compound  space group  theory  remark  result
cubic YMgCu4  F-43m, No. 216  r2SCAN  -  total spin moment per formula unit 0.00 μB
tetragonal V4Ru3Co  P4/mmm, No. 123  r2SCAN  another spin order may be lower  net moment per formula unit 4.33 μB
trigonal Pt2ZrSe6  P-31m, No. 162  r²SCAN+rVV10  -  total spin moment 0.00 μB per formula unit
rhombohedral Mo7Mn  R-3m, No. 166  r2SCAN  -  total magnetic moment per formula unit 0.00 μB
CrMoF6  R-3  r²SCAN+U  -  magnetic moment 0.00 μB per formula unit
trigonal CoPt2Ni  P3m1, No. 156  PBEsol  another spin order may be lower  magnetic moment 3.19 μB/formula unit
monoclinic tungsten dioxydibromide (WO2Br2)  Cc, No. 9  HSE06+D3  -  net magnetic moment 0.00 μB per formula unit
tetragonal lutetium nickel borocarbide (LuNi2B2C)  I4/mmm, No. 139  LAK  -  magnetic moment 0.00 μB/formula unit
trigonal Mg3HfCo8  P3m1, No. 156  PBEsol  -  net magnetic moment 8.62 μB/formula unit
orthorhombic RbCuCoF7  Imma, No. 74  r²SCAN+U  -  total magnetic moment 2.0 μB/formula unit
Cu3Ga2Al2  P4/mmm  r2SCAN  -  total spin moment per formula unit 0.00 μB
rhombohedral Sc2Fe9Ga8  R-3m, No. 166  r2SCAN  -  net magnetic moment 0.00 μB/formula unit